Computed values

At the PBE level, WTi3Si4 (space group Pm) shows a volume of the conventional unit cell of 117.2 Å³ and a number of formula units Z of 1. According to r2SCAN+rVV10, hexagonal KMo35Sb14P28 (space group P-6) has a conventional cell volume of 1444 Å³ and a number of atoms in the cell of 78. At the HSE06 level, orthorhombic copper mercury indium telluride (CuHgInTe3) (space group P2221) shows a volume of the unit cell (Z = 4) of 771.4 Å³. At the r2SCAN level, tetragonal ZrTiFe2Ir2Ga2 (space group P-4m2) shows a unit-cell volume of 112.1 Å³, a number of formula units Z of 1 and a volume per atom of 14.01 Å³. According to PBEsol, monoclinic Ba2PbSnSe3S (space group Pm) has a unit cell volume of 245.3 Å³ and a number of atoms in the cell of 8. At the r2SCAN+D4 level, Ba3LaO4 (space group I4/mmm) shows a cell volume (16 atoms) of 318.3 Å³ and a volume per atom of 19.89 Å³. At the MACE-MPA-0+D3(BJ) (machine-learned potential) level, CdI2-type HfS2 shows a cell volume V (3 atoms) of 64.77 Å³ and a volume per atom of 21.59 Å³. At the PBEsol level, monoclinic Ga4B2N4AsP (space group Cm) shows a cell volume (24 atoms) of 283.6 Å³.